DFT results

[PET-OMAD-S (machine-learned potential)] Ga8C4S2TeSe (#44): volume of the conventional unit cell = 454.6 Å³, number of formula units Z = 2
[rVV10] SrGe2Cl6 (C2/m): unit-cell volume = 483.3 Å³, number of formula units Z = 2
[rVV10] Sn2CdO2Cl2 (#12): cell volume (14 atoms) = 302.0 Å³
[SCAN] NaCuS (#194): cell volume (6 atoms) = 104.5 Å³
[r²SCAN+D3(BJ)-ATM] Ba3W2O9 (#166): unit cell volume (hexagonal axes, 42 atoms) = 591.7 Å³, volume per atom = 14.09 Å³
[PBE] ZrMoMn (#38): unit-cell volume (24 atoms) = 395.0 Å³
[EAM (force field)] Fe2PtPd2Ni3 (Pmm2): unit-cell volume = 99.96 Å³, number of atoms in the cell = 8, volume per atom = 12.50 Å³
[PBEsol] W2NbC2Si (#8): unit cell volume (12 atoms) = 147.2 Å³
[PET-OMAD-S+D3(BJ) (machine-learned potential)] C8H20Cu2I2N4S4 (#2): unit cell volume (40 atoms) = 448.0 Å³, volume per atom = 11.20 Å³
[vdW-DF3-opt1] SbP3O4F4 (#1): unit-cell volume (12 atoms) = 186.2 Å³, volume per atom = 15.52 Å³
[PBE+D3(BJ)] YF3 (#71): unit cell volume = 237.6 Å³, number of atoms in the cell = 16
[r2SCAN] KZn4P3 (#166): volume of the unit cell (hexagonal axes, Z = 3) = 478.1 Å³
[r2SCAN] Rb2Ir3O8 (C2/m): conventional cell volume (26 atoms) = 418.1 Å³
[LDA] carobbiite (KF): cell volume V (Z = 4) = 137.3 Å³, volume per atom = 17.16 Å³
[LDA] Hf3TaP4 (#156): unit cell volume (8 atoms) = 134.1 Å³, volume per atom = 16.76 Å³
[PBEsol] Fe6AlGa (Amm2): unit cell volume = 185.5 Å³, number of formula units Z = 2
[LDA] TiCoGeSi (Pmn21): conventional cell volume (Z = 2) = 103.9 Å³
[r2SCAN] RbUN2F (#123): conventional cell volume (5 atoms) = 83.20 Å³
[PBEsol] Co7Cu (#225): volume of the unit cell = 335.8 Å³, number of atoms in the cell = 32
[r2SCAN] Ca4GdBi3 (P-31m): volume of the conventional unit cell = 513.9 Å³, number of atoms in the cell = 16
[PET-OMat-S (machine-learned potential)] Co3PtSi8 (#12): cell volume = 327.6 Å³, number of formula units Z = 2
[rev-vdW-DF2] ZrRuRhZn (Pmmm): unit-cell volume = 61.03 Å³, number of formula units Z = 1
[Stillinger-Weber (force field)] ordered HgSe0.5Te0.5 (#156): conventional cell volume (4 atoms) = 123.4 Å³
[r2SCAN] AgInCr4S8 (F-43m): volume of the conventional unit cell (Z = 4) = 1075 Å³